Simulation summary

crystal; space group; theory; interband imaginary permittivity ε″ at 0.5 eV; interband imaginary permittivity ε″ at 0.75 eV; interband imaginary permittivity ε″ at 1 eV; interband imaginary permittivity ε″ at 1.25 eV; interband imaginary permittivity ε″ at 1.5 eV; interband imaginary permittivity ε″ at 2 eV
Pd8GaSb2; C2/m, No. 12; DFT-r2SCAN; 84; 45; 26; 23; 21; 18